When a substitutional vanadium impurity at the Al site in O0.6Al0.4 glass (⟨…⟩ over sites) is calculated with DFT-HSE06 (remark: this method missed its lab check; a learned potential made the glass; often inside a band), the +1 → +2 charge transition level above the valence band top, atoms fixed in the relaxed structure of charge state +1 is -0.16 eV, the E_CBM − ε_vert(+1→+2) is 5.65 eV, the 0 → -1 charge transition level above the valence band top, atoms fixed in the relaxed structure of charge state 0 is 6.09 eV and the E_CBM − ε_vert(0→-1) is -0.64 eV.
When Ce on Zr's site in amorphous Zr2Al2O7 (mean over sites) is calculated with DFT-HSE06 (remark: this method missed its lab check; a learned potential made the glass), the 0 → -1 charge transition level above the valence band top, atoms fixed in the relaxed structure of charge state 0 is 4.25 eV, the E_CBM − ε_vert(0→-1) is 1.03 eV, the -1 → 0 charge transition level above the valence band top, atoms fixed in the relaxed structure of charge state -1 is 1.69 eV and the E_CBM − ε_vert(-1→0) is 3.58 eV.
When Ti_Al in Al0.4286O0.4286N0.1429 glass (⟨…⟩ over sites) is calculated with DFT-HSE06 (remark: this method missed its lab check in oxides; a learned potential made the glass), the +1 → 0 charge transition level above the valence band top, atoms fixed in the relaxed structure of charge state +1 is 3.98 eV, the E_CBM − ε_vert(+1→0) is 0.59 eV, the 0 → +1 charge transition level above the valence band top, atoms fixed in the relaxed structure of charge state 0 is 1.42 eV, the E_CBM − ε_vert(0→+1) is 3.15 eV, the -1 → 0 charge transition level above the valence band top, atoms fixed in the relaxed structure of charge state -1 is 3.00 eV and the E_CBM − ε_vert(-1→0) is 1.56 eV.
When Co_Al in O0.6La0.2Al0.2 glass (⟨…⟩ over sites) is calculated with DFT-HSE06 (remark: this method missed its lab check; a learned potential made the glass; only 3 of 6 sites gave a value; often inside a band), the 0 → +1 charge transition level above the valence band top, atoms fixed in the relaxed structure of charge state 0 is -0.12 eV and the E_CBM − ε_vert(0→+1) is 5.36 eV.
When Si on Hf's site in amorphous HfO2 (mean over sites) is calculated with DFT-HSE06 (remark: this method missed its lab check; a learned potential made the glass), the +1 → 0 charge transition level above the valence band top, atoms fixed in the relaxed structure of charge state +1 is 2.72 eV, the E_CBM − ε_vert(+1→0) is 2.83 eV, the -2 → -1 charge transition level above the valence band top, atoms fixed in the relaxed structure of charge state -2 is 2.30 eV and the E_CBM − ε_vert(-2→-1) is 3.33 eV.
When P_Ge in O0.6667Ge0.3333 glass (⟨…⟩ over sites) is calculated with DFT-HSE06 (remark: this method missed its lab check; a learned potential made the glass; only 2 of 6 sites gave a value), the 0 → +1 charge transition level above the valence band top, atoms fixed in the relaxed structure of charge state 0 is 1.52 eV, the E_CBM − ε_vert(0→+1) is 3.63 eV, the 0 → -1 charge transition level above the valence band top, atoms fixed in the relaxed structure of charge state 0 is 5.46 eV and the E_CBM − ε_vert(0→-1) is -0.31 eV.
When H_i in O0.6667Ti0.3333 glass (⟨…⟩ over sites) is calculated with DFT-HSE06 (remark: this method missed its lab check; a learned potential made the glass; only 5 of 12 sites gave a value), the 0 → +1 charge transition level above the valence band top, atoms fixed in the relaxed structure of charge state 0 is 2.41 eV and the E_CBM − ε_vert(0→+1) is 1.82 eV.
When Ga on Ta's site in amorphous Ta2O5 (mean over sites) is calculated with DFT-HSE06 (remark: this method missed its lab check; a learned potential made the glass; only 3 of 6 sites gave a value), the -4 → -3 charge transition level above the valence band top, atoms fixed in the relaxed structure of charge state -4 is 2.17 eV and the E_CBM − ε_vert(-4→-3) is 2.67 eV.
We ran DFT-HSE06 on electrons trapped by the film itself in hydrogenated amorphous silicon, with 10% H (mean over sites) (remark: this method missed its lab check in oxides; a learned potential made the glass) and found that its -1 → 0 charge transition level above the valence band top, atoms fixed in the relaxed structure of charge state -1 is 1.03 eV and its E_CBM − ε_vert(-1→0) is 0.49 eV.
When Sr_Hf in O0.6667Hf0.1667Si0.1667 glass (⟨…⟩ over sites) is calculated with DFT-HSE06 (remark: this method missed its lab check; a learned potential made the glass), the -1 → -2 charge transition level above the valence band top, atoms fixed in the relaxed structure of charge state -1 is 3.32 eV and the E_CBM − ε_vert(-1→-2) is 2.61 eV.
We ran DFT-HSE06 on C_Si in Si0.4N0.4O0.2 glass (⟨…⟩ over sites) (remark: this method missed its lab check in oxides; a learned potential made the glass; often inside a band) and found that its -1 → -2 charge transition level above the valence band top, atoms fixed in the relaxed structure of charge state -1 is 5.47 eV and its E_CBM − ε_vert(-1→-2) is -0.66 eV.